Computed values

Compound	Symmetry	System	Functional	Remark	Result
Zr2NbRh5	#55	-	r2SCAN	-	mean imaginary part of the interband dielectric function from 800 to 2500 nm 42
ErSi2	P6/mmm	-	r2SCAN	-	average net Bader charge per Er atom 1.55 e; average net Bader charge per Si atom -0.77 e
LaPd4Ge2	#136	(001)-oriented surface, 9.8 Å thick film	PET-OMat-S (machine-learned potential)	-	surface energy per unit area 1.22 J/m^2
YSc5Al3	P63/mcm	-	r2SCAN	-	density of states at the Fermi energy 0.96 per eV per atom
CsRbS	#166	-	HSE06	-	cell volume per atom 42.4 Å^3/atom
Ba4Ru3O10	Cmce	-	r2SCAN	-	formation energy from the elements -2.16 eV/atom
La4FeGa3O12	#2	-	r²SCAN+U	-	Curie–Weiss temperature -61 K
Sc2As	P-62m	-	r2SCAN	-	real dielectric function ε1(633 nm) -1.1; imaginary permittivity ε″ at 633 nm 15
FrRbTe	#62	-	r²SCAN+rVV10	-	cell volume per atom 48.7 Å^3/atom
CaFe4Sn6	#121	-	r2SCAN	-	fractional change in magnetic moment per fractional change in volume 1.39; bulk modulus B 61.0 GPa
Sr2EuCu2NbO8	#140	-	r2SCAN	-	ΔE_hull 0.0 meV atom⁻¹; cohesive energy per atom 5.56 eV/atom; calculated density 6.45 g cm⁻³
Y2BiSb	R-3m	-	r²SCAN+rVV10	-	real dielectric function ε1(633 nm) 8.9; imaginary permittivity ε″ at 633 nm 12
PbIn6Hf(BO3)8	R-3	-	r2SCAN	-	calculated density 5.87 g cm⁻³; decomposition energy (negative if stable) 36 meV atom⁻¹; cohesive energy per atom 5.89 eV/atom
BaSnF6 (barium hexafluorostannate)	#148	-	HSE06	-	calculated direct gap Eg,dir 7.719 eV
CaFeSn2O6	P42/nmc	at 600 K	r²SCAN+U	-	Λ_median of heat-carrying phonons 11 nm; median velocity of the phonons responsible for heat conduction 3.5 km/s; median phonon scattering time for heat-carrying modes 3.5 ps
MgAl2Se2S2	P2	-	r2SCAN	-	static dielectric constant κ 7.2
Cu2WSe4 (copper tungsten selenide)	#111	-	HSE06	-	calculated minimum direct band gap 2.13 eV; calculated energy gap including spin-orbit interaction 1.60 eV; calculated lowest direct energy gap with spin–orbit effects 2.12 eV
CuAu-ordered copper indium sulfide	#115	S antisite on the In site, under the most favorable growth conditions for the defect	r²SCAN with HSE06 band edges	-	E_f(q = -1, EF = E_VBM) 2.93 eV; E_f(q = -3, EF = E_VBM) 5.65 eV
Sr6RhPd	C2/m	-	r²SCAN+rVV10	-	bulk modulus B 18 GPa
YZrZn10	#47	-	r2SCAN	-	plasma energy 3.77 eV; RMS Fermi velocity 5.52 ×10⁵ m/s; product of resistivity and mean free path 20.9 ×10⁻¹⁶ Ω m²; smallest intraband plasma frequency 3.57 eV; largest principal plasma frequency 3.91 eV; ρλ along the most favorable axis 19.3 ×10⁻¹⁶ Ω m²
Ag6Sn5	#15	-	vdW-DF2	-	average DOS within approximately ±0.4 eV of the Fermi level 0.379 states/eV per atom
YNiP	#194	(0001)-oriented surface, terminated by a half-occupied layer of Y, with NiP beneath	r2SCAN	-	mean in-plane tensile surface stress -0.2 N/m
KLi2Pu2O7	#12	-	r2SCAN	-	electron effective mass m* 4.30 m_e
CdBeS2	#115	-	r2SCAN	without LO-TO splitting	highest optical phonon frequency at Γ 535 1/cm